Compound & Space group & Theory & Result \\
\hline
Ba3GaAlSi2 & Imm2 & r2SCAN meta-GGA & principal EFG component V$_{zz}$ at the Ga site -3.23 ×10²¹ V/m²; (V$_{xx}$ − V$_{yy}$)/V$_{zz}$ at the Ga site 0.75; absolute value of eQV_zz/h at the gallium nucleus 13.3 MHz; highest ν$_{NQR}$(Ga) 7.27 MHz; principal EFG component V$_{zz}$ at the Al site 1.10 ×10²¹ V/m²; (V$_{xx}$ − V$_{yy}$)/V$_{zz}$ at the Al site 0.48 \\
YNb$_6$Sn$_6$ & P6/mmm, hexagonal & r2SCAN meta-GGA & principal EFG component V$_{zz}$ at the Y site -2.98 ×10²¹ V/m²; (V$_{xx}$ − V$_{yy}$)/V$_{zz}$ at the Y site 0.00; principal EFG component V$_{zz}$ at the Nb site -11.1 ×10²¹ V/m²; (V$_{xx}$ − V$_{yy}$)/V$_{zz}$ at the Nb site 0.92; absolute value of eQV_zz/h at the niobium nucleus 85.6 MHz; highest ν$_{NQR}$(Nb) 13.2 MHz \\
EuAcMg2 & P4/mmm & r2SCAN meta-GGA & principal EFG component V$_{zz}$ at the Mg site -0.15 ×10²¹ V/m²; (V$_{xx}$ − V$_{yy}$)/V$_{zz}$ at the Mg site 0.10; absolute value of eQV_zz/h at the magnesium nucleus 0.703 MHz; highest ν$_{NQR}$(Mg) 0.210 MHz \\
WMoCo$_2$P$_4$ & P$\bar{6}$m2, hexagonal & r2SCAN meta-GGA & principal EFG component V$_{zz}$ at the W site -15.0 ×10²¹ V/m²; (V$_{xx}$ − V$_{yy}$)/V$_{zz}$ at the W site 0.00; principal EFG component V$_{zz}$ at the Mo site -5.12 ×10²¹ V/m²; (V$_{xx}$ − V$_{yy}$)/V$_{zz}$ at the Mo site 0.00; absolute value of eQV_zz/h at the molybdenum nucleus 2.72 MHz; highest ν$_{NQR}$(Mo) 0.817 MHz \\
SrCa2 & P-3m1 & r2SCAN meta-GGA & principal EFG component V$_{zz}$ at the Sr site -1.56 ×10²¹ V/m²; (V$_{xx}$ − V$_{yy}$)/V$_{zz}$ at the Sr site 0.00; absolute value of eQV_zz/h at the strontium nucleus 11.5 MHz; highest ν$_{NQR}$(Sr) 1.92 MHz; principal EFG component V$_{zz}$ at the Ca site 0.24 ×10²¹ V/m²; (V$_{xx}$ − V$_{yy}$)/V$_{zz}$ at the Ca site 0.00 \\
NbZnAl$_2$ & P4/mmm, tetragonal & r2SCAN meta-GGA & principal EFG component V$_{zz}$ at the Nb site -0.89 ×10²¹ V/m²; (V$_{xx}$ − V$_{yy}$)/V$_{zz}$ at the Nb site 0.00; absolute value of eQV_zz/h at the niobium nucleus 6.85 MHz; highest ν$_{NQR}$(Nb) 1.14 MHz; principal EFG component V$_{zz}$ at the Zn site 3.93 ×10²¹ V/m²; (V$_{xx}$ − V$_{yy}$)/V$_{zz}$ at the Zn site 0.00 \\
ScZrAl2 & Pmma & r2SCAN meta-GGA & principal EFG component V$_{zz}$ at the Sc site 0.76 ×10²¹ V/m²; (V$_{xx}$ − V$_{yy}$)/V$_{zz}$ at the Sc site 0.27; absolute value of eQV_zz/h at the scandium nucleus 4.06 MHz; highest ν$_{NQR}$(Sc) 0.864 MHz; principal EFG component V$_{zz}$ at the Zr site 2.91 ×10²¹ V/m²; (V$_{xx}$ − V$_{yy}$)/V$_{zz}$ at the Zr site 0.67 \\
Li$_3$Rh$_3$GeO$_8$ & R$\bar{3}$m, rhombohedral & r2SCAN meta-GGA & principal EFG component V$_{zz}$ at the Li site 0.078 ×10²¹ V/m²; (V$_{xx}$ − V$_{yy}$)/V$_{zz}$ at the Li site 0.66; absolute value of eQV_zz/h at the lithium nucleus 0.076 MHz; highest ν$_{NQR}$(Li) 0.041 MHz; principal EFG component V$_{zz}$ at the Rh site 2.64 ×10²¹ V/m²; (V$_{xx}$ − V$_{yy}$)/V$_{zz}$ at the Rh site 0.82 \\
AlSnS$_2$ & R$\bar{3}$m, rhombohedral & r2SCAN meta-GGA & principal EFG component V$_{zz}$ at the S site 4.09 ×10²¹ V/m²; (V$_{xx}$ − V$_{yy}$)/V$_{zz}$ at the S site 0.00; absolute value of eQV_zz/h at the sulfur nucleus 6.87 MHz; highest ν$_{NQR}$(S) 3.43 MHz \\
TaMnB$_4$ & P6/mmm, hexagonal & r2SCAN meta-GGA & principal EFG component V$_{zz}$ at the Ta site 10.9 ×10²¹ V/m²; (V$_{xx}$ − V$_{yy}$)/V$_{zz}$ at the Ta site 0.00; absolute value of eQV_zz/h at the tantalum nucleus 832 MHz; highest ν$_{NQR}$(Ta) 178 MHz; principal EFG component V$_{zz}$ at the Mn site 2.02 ×10²¹ V/m²; (V$_{xx}$ − V$_{yy}$)/V$_{zz}$ at the Mn site 0.00 \\
HfZr3Ag2 & P4mm & r2SCAN meta-GGA & principal EFG component V$_{zz}$ at the Hf site 5.04 ×10²¹ V/m²; (V$_{xx}$ − V$_{yy}$)/V$_{zz}$ at the Hf site 0.00; absolute value of eQV_zz/h at the hafnium nucleus 410 MHz; highest ν$_{NQR}$(Hf) 88.0 MHz \\
CsYBe$_2$Cl$_8$ & R$\bar{3}$, rhombohedral & r2SCAN+rVV10 & principal EFG component V$_{zz}$ at the Cs site 5.35 ×10²¹ V/m²; (V$_{xx}$ − V$_{yy}$)/V$_{zz}$ at the Cs site 0.00; absolute value of eQV_zz/h at the cesium nucleus 0.444 MHz; highest ν$_{NQR}$(Cs) 0.095 MHz; principal EFG component V$_{zz}$ at the Y site -0.75 ×10²¹ V/m²; (V$_{xx}$ − V$_{yy}$)/V$_{zz}$ at the Y site 0.00 \\
Sc$_2$RuIn$_3$ & P6$_3$/mmc, hexagonal & r2SCAN meta-GGA & principal EFG component V$_{zz}$ at the Sc site 1.04 ×10²¹ V/m²; (V$_{xx}$ − V$_{yy}$)/V$_{zz}$ at the Sc site 0.00; absolute value of eQV_zz/h at the scandium nucleus 5.51 MHz; highest ν$_{NQR}$(Sc) 1.18 MHz; principal EFG component V$_{zz}$ at the Ru site -1.71 ×10²¹ V/m²; (V$_{xx}$ − V$_{yy}$)/V$_{zz}$ at the Ru site 0.00 \\
NiPt$_3$ & Pmmm, orthorhombic & r2SCAN meta-GGA & principal EFG component V$_{zz}$ at the Ni site 4.42 ×10²¹ V/m²; absolute value of eQV_zz/h at the nickel nucleus 17.3 MHz; highest ν$_{NQR}$(Ni) 8.68 MHz \\
YSc$_2$Zr$_2$ & P4/mbm, tetragonal & r2SCAN meta-GGA & principal EFG component V$_{zz}$ at the Y site 7.10 ×10²¹ V/m²; (V$_{xx}$ − V$_{yy}$)/V$_{zz}$ at the Y site 0.00; principal EFG component V$_{zz}$ at the Sc site -2.30 ×10²¹ V/m²; (V$_{xx}$ − V$_{yy}$)/V$_{zz}$ at the Sc site 0.42; absolute value of eQV_zz/h at the scandium nucleus 12.2 MHz; highest ν$_{NQR}$(Sc) 2.58 MHz \\
Pd$_3$CuAu & C2/c, monoclinic & r2SCAN meta-GGA & principal EFG component V$_{zz}$ at the Cu site -0.29 ×10²¹ V/m²; (V$_{xx}$ − V$_{yy}$)/V$_{zz}$ at the Cu site 0.98; absolute value of eQV_zz/h at the copper nucleus 1.55 MHz; highest ν$_{NQR}$(Cu) 0.894 MHz \\